DFT results

formula; symmetry; case; method; density of states within about 0.4 eV of the Fermi energy [states/eV per atom]
Si2Te3; -; neutral Si-on-Te antisite in a sheet, 30-atom cell; hybrid DFT (HSE06); 0.244
tetragonal Sr₂Pd₄AuGa₃; P-4m2, #115; point defect Zn_Ga (5-fold site), x_Zn = 6.67%; hybrid DFT (HSE06); 0.362
monoclinic Nb₂W₄PtAl; Pm, #6; -; hybrid DFT (HSE06); 0.710
orthorhombic Hf₃ZrRu₄; Pmmm, #47; point defect Va_Ru⁰ (next to 6 Hf and 2 Zr), periodic cell with 32 atoms; DFT (r2SCAN); 0.281